Simulation summary

At the DFT-r2SCAN level, SrAsF5 [Pbcm] shows a mean phonon frequency (Sr) of 131 cm-1, a mean phonon frequency (As) of 222 cm-1 and a mean phonon frequency (F) of 268 cm-1.